Simulation summary

non-crystalline indium tin germanium oxide (Sn/(In+Sn+Ge) = 0.38, Ge/(In+Sn+Ge) = 0.09); DFT (r2SCAN) (remark: a learned potential made the glass); static dielectric constant 14.242
amorphous Si49H20N18C13 at 1.963 g/cm³; DFT (r2SCAN) (remark: a learned potential made the glass); static dielectric constant 10.304
non-crystalline SiBLaON (28.2 at.% Si, 7 at.% B, 6.2 at.% La, 23.4 at.% O and 35.2 at.% N); DFT (r2SCAN) (remark: a learned potential made the glass); static dielectric constant 9.81